First-principles data

- In2Al3P3As2 (space group Cm, No. 8), (010) facet, 6.1 Å film: PET-OMAD-S (machine-learned potential) specific surface energy 0.80 J m-2